- Ti5O8 (P1): r2SCAN+U shifted to the HSE06 gap computed E_onset − E_g 0.05 eV, direct absorption edge (α = 10 μm⁻¹) 1.77 eV, coefficient of direct absorption for 589 nm light 24 per μm, ideal solar cell efficiency for a 0.5 μm thick absorber with direct absorption only 29.9 %
- K1 O7 Sc1 Si2 Sr1 (P21/c): r²SCAN elastic modulus c11 207 GPa, elastic modulus c12 64.1 GPa, elastic modulus c13 53.0 GPa, elastic modulus c22 187 GPa, elastic modulus c23 41.8 GPa, elastic modulus c33 182 GPa
- magnesium copper indium sulfide (MgCu2In2S5) (Cm), +1.5% isotropic strain within the (010) plane: GGA-PBEsol lowest zone-center optical phonon frequency (negative if imaginary) 47.46 cm⁻¹
- Ba-Ag-In compound Ba6AgIn3 (P21/m): r²SCAN In 5p orbital occupancy per atom 3.0, normalized first moment of the occupied In 5p projected density of states about E_F -1.08 eV